Computed values

[r²SCAN] orthorhombic Ca₃SiSe₅ [#57]: unit cell volume = 996.8 Å³, number of atoms in the cell = 36
[r²SCAN+rVV10] trigonal K₃At₂Cl [#164]: unit cell volume (6 atoms) = 242.0 Å³
[SevenNet-l3i5 (machine-learned potential)] antiperovskite Mn₃PdN (remark: not the ground state): unit cell volume = 61.24 Å³, number of formula units Z = 1
[PBEsol] tetragonal VCoSi₂ [#123]: unit cell volume (4 atoms) = 45.79 Å³
[HSE06] tetragonal MgZn₂SeTe₂ [#119]: unit cell volume = 341.0 Å³, number of formula units Z = 2
[r²SCAN] tetragonal Ta₅Ru₁₄Sn₉ [#139]: unit cell volume = 905.5 Å³, number of formula units Z = 2
[optPBE-vdW] GaTeI [P-1]: unit cell volume (6 atoms) = 225.6 Å³
[PET-OMAD-S (machine-learned potential)] tetragonal InGaAlTe₄ [#82]: unit cell volume (Z = 2) = 456.8 Å³
[PET-OMat-S (machine-learned potential)] Ge2SeTe [R-3m]: unit cell volume (hexagonal axes) = 298.5 Å³, number of formula units Z = 3, volume per atom = 24.88 Å³
[PBEsol] MnPtNi6 [P4/mmm]: unit cell volume = 89.90 Å³, number of formula units Z = 1
[MS-PBEl] CaTiO3 [R-3]: unit cell volume (hexagonal axes) = 375.4 Å³, number of atoms in the cell = 30
[HSE06] stannite Ag₂CoSnS₄ (remark: not the ground state): unit cell volume = 368.6 Å³, number of formula units Z = 2, volume per atom = 23.03 Å³
[r²SCAN] L12 PtCu₃: unit cell volume = 50.03 Å³, number of atoms in the cell = 4
[BLYP] hematite (Fe₂O₃): unit cell volume (hexagonal axes, Z = 6) = 311.4 Å³
[PBEsol] tetragonal Ba₂Sb [#139]: unit cell volume = 492.3 Å³, number of formula units Z = 4
[r²SCAN+U] monoclinic Li₂MnIrO₆ [#5]: unit cell volume (20 atoms) = 209.4 Å³